{"formula": "cubic LuNiCu₄", "sg": "F4̄3m, cubic", "xc": "r2SCAN meta-GGA", "mass per unit volume [g cm⁻³]": 10.06, "energy relative to the most stable decomposition products [meV/atom]": 63, "cohesive energy per atom [eV atom⁻¹]": 4.25, "electronic density of states at the Fermi level N(E_F) [per eV per atom]": 0.70}
{"formula": "Heusler ScAu₂In", "xc": "r2SCAN meta-GGA", "mass per unit volume [g cm⁻³]": 12.02, "energy relative to the most stable decomposition products [meV/atom]": 17, "cohesive energy per atom [eV atom⁻¹]": 4.00, "electronic density of states at the Fermi level N(E_F) [per eV per atom]": 0.43}
{"formula": "tetragonal Na₄HgIn₂Ga", "sg": "P4̄m2, tetragonal", "xc": "r2SCAN meta-GGA", "mass per unit volume [g cm⁻³]": 5.35, "energy relative to the most stable decomposition products [meV/atom]": 27, "cohesive energy per atom [eV atom⁻¹]": 1.76, "electronic density of states at the Fermi level N(E_F) [per eV per atom]": 0.22}
{"formula": "NaLi2FeF6", "sg": "R3", "xc": "r²SCAN+U", "mass per unit volume [g cm⁻³]": 3.16}